Computed values

Q: What does r2SCAN meta-GGA give for orthorhombic NbNiGa (Cmcm)?
A: The unit cell volume is 334.3 Å³ and the number of formula units Z is 8.

Q: What does PBE0-1/3 give for CaHg2Zn2Te5 (R3m)?
A: The unit cell volume (hexagonal axes, 30 atoms) is 1017 Å³.

Task: estimate the r2SCAN meta-GGA result for hexagonal Cr3Co27Pt10 (P-6m2).
Answer: unit cell volume (Z = 1) 488.0 Å³ and volume per atom 12.20 Å³

Q: What does MACE-MPA-0 (machine-learned potential) give for orthorhombic Nb2CoTa5 (Imm2)?
A: The volume of the unit cell (Z = 2) is 276.5 Å³ and the volume per atom is 17.28 Å³.

Task: estimate the MACE-MPA-0 (machine-learned potential) result for tetragonal Nb2VW3 (P4/mmm).
Answer: unit cell volume (Z = 1) 97.96 Å³

Task: estimate the r2SCAN meta-GGA result for Hf4Zr4Ir4CoNi3 (P-43m).
Answer: unit cell volume 271.7 Å³ and number of formula units Z 1

Q: What does r2SCAN+rVV10 give for trigonal selenium (P3221)?
A: The unit cell volume is 80.49 Å³ and the number of atoms in the cell is 3.

Q: What does r2SCAN meta-GGA give for tetragonal ordered AgIn0.5Ga0.5Se2 (I-4)?
A: The unit-cell volume (16 atoms) is 423.3 Å³.

Task: estimate the r2SCAN meta-GGA result for tetragonal PtAl4Ge5 (P-4m2).
Answer: volume of the unit cell (10 atoms) 204.4 Å³ and volume per atom 20.44 Å³

Task: estimate the r2SCAN+rVV10 result for orthorhombic CsTlNiSe2 (Imm2).
Answer: cell volume V 282.2 Å³ and number of formula units Z 2

Task: estimate the DFT (PBEsol) result for TiGe2S2O4 (P1).
Answer: volume of the unit cell 158.8 Å³, number of formula units Z 1 and volume per atom 17.64 Å³

Q: What does r2SCAN meta-GGA give for YZr5N6 (C2/m)?
A: The unit-cell volume is 297.6 Å³ and the number of atoms in the cell is 24.

Q: What does DFT (PBEsol) give for tetragonal RuPtIr4Si6 (I-42m)?
A: The volume of the conventional unit cell is 372.2 Å³, the number of atoms in the cell is 24 and the volume per atom is 15.51 Å³.

Q: What does DFT (PBEsol) give for diamond-cubic germanium?
A: The unit cell volume is 182.4 Å³ and the number of atoms in the cell is 8.

Task: estimate the MACE-MPA-0 (machine-learned potential) result for tetragonal Mn2AlGaN (P4/mmm).
Answer: unit cell volume (5 atoms) 55.77 Å³ and volume per atom 11.15 Å³

Q: What does rev-vdW-DF2 give for rhombohedral HfZrTaSe6 (R3)?
A: The volume of the unit cell (hexagonal axes) is 639.8 Å³ and the number of formula units Z is 3.